monoclinic InAl5N6 [Cm, monoclinic] by DFT (PBEsol) => unit-cell volume (24 atoms) 269.2 Å³
Ga3AsP2 [Cc] by DFT (r2SCAN) => unit-cell volume (Z = 4) 504.8 Å³
LiNbO3-type zinc metatitanate [R3c, rhombohedral] by MACE-MPA-0 (machine-learned potential) => unit-cell volume (hexagonal axes) 319.9 Å³, number of formula units Z 6
trigonal ordered Sn0.75Ge0.25Sb [P-3m1, trigonal] by DFT (PBE) => unit-cell volume 229.6 Å³, number of atoms in the cell 8
monoclinic Cs2HfF4Cl2 [C2/m, monoclinic] by PET-MAD-S 1.6 (machine-learned potential) => unit-cell volume 445.9 Å³, number of formula units Z 2
triclinic Au4P2S6 [P1, triclinic] by optB86b-vdW => unit-cell volume 260.4 Å³, number of formula units Z 1
HfTi2N4 [P4122] by DFT (r2SCAN) => unit-cell volume (28 atoms) 326.2 Å³
fergusonite LuNbO4 [C2/c] by SCAN+rVV10 => unit-cell volume 280.8 Å³, number of formula units Z 4, volume per atom 11.70 Å³
cubic Na3TeF [Pm-3m, cubic] by PBEsol+D3(BJ) => unit-cell volume (Z = 1) 95.23 Å³, volume per atom 19.05 Å³
hexagonal mercury [P6/mmm, hexagonal] by DFT (r2SCAN) => unit-cell volume 81.20 Å³, number of atoms in the cell 3
Pd4Te3SeI8 [Cm] by rev-vdW-DF2 => unit-cell volume 965.3 Å³, number of atoms in the cell 32
Rb6PtGe2O2S6 [P-1] by rev-vdW-DF2 => unit-cell volume (17 atoms) 467.0 Å³
orthorhombic cadmium germanium arsenide [Amm2, orthorhombic] by DFT (PBE) => unit-cell volume (Z = 8) 859.4 Å³, volume per atom 26.86 Å³
cubic Fe3AlH [Pm-3m, cubic] by PET-OMat-S (machine-learned potential) => unit-cell volume (Z = 1) 49.83 Å³, volume per atom 9.967 Å³
monoclinic silver antimony sulfide [Cc, monoclinic] by DFT (r2SCAN) => unit-cell volume 369.3 Å³, number of atoms in the cell 16
tetragonal ordered LiMgSb0.5P0.5 [P4mm, tetragonal] by DFT (PBEsol) => unit-cell volume (6 atoms) 126.6 Å³
trigonal Zr3ON2 [P-3m1, trigonal] by DFT (r2SCAN) => unit-cell volume 72.30 Å³, number of atoms in the cell 6
tetragonal PtNi2Si2 [P4/mbm, tetragonal] by MACE-MPA-0 (machine-learned potential) => unit-cell volume 123.3 Å³, number of formula units Z 2
cubic Pa4Re7Ge6 [Im-3m, cubic] by DFT (r2SCAN) => unit-cell volume (34 atoms) 596.0 Å³, volume per atom 17.53 Å³
rhombohedral YAgO2 [R-3m, rhombohedral] by r²SCANh => unit-cell volume (hexagonal axes) 197.2 Å³, number of atoms in the cell 12
cubic germanium disulfide [I-43m, cubic] by r²SCAN+rVV10 => unit-cell volume (36 atoms) 1045 Å³
AlInN2 [P4/mmm] by DFT (PBEsol) => unit-cell volume 42.74 Å³, number of formula units Z 1
Cd4MgTe5 [R-3m] by DFT (PBEsol) => unit-cell volume (hexagonal axes) 804.1 Å³, number of formula units Z 3
tetragonal strontium iodide [I4/m, tetragonal] by r²SCAN+rVV10 => unit-cell volume (Z = 8) 1325 Å³, volume per atom 55.21 Å³
CsKCdPb [P21/m] by r²SCAN+rVV10 => unit-cell volume (8 atoms) 332.3 Å³
monoclinic HgSnSe [P2_1/m, monoclinic] by r²SCAN+rVV10 => unit-cell volume (6 atoms) 170.9 Å³
orthorhombic Pd5Sn [Cmmm, orthorhombic] by DFT (PBEsol) => unit-cell volume 183.3 Å³, number of atoms in the cell 12
MnAl2Si [P42/mnm] by DFT (r2SCAN) => unit-cell volume (Z = 4) 241.9 Å³, volume per atom 15.12 Å³
HgCd4STe4 [I-4] by DFT (r2SCAN) => unit-cell volume 661.6 Å³, number of formula units Z 2, volume per atom 33.08 Å³
rhombohedral YBiSe3 [R3m, rhombohedral] by r²SCAN+rVV10 => unit-cell volume (hexagonal axes) 428.2 Å³, number of formula units Z 3, volume per atom 28.55 Å³
CuAu-ordered GaAlN2 by PBEsol+D3(BJ) => unit-cell volume 43.01 Å³, number of formula units Z 1
V9Cu [Cmmm] by DFT (r2SCAN) => unit-cell volume (Z = 2) 262.3 Å³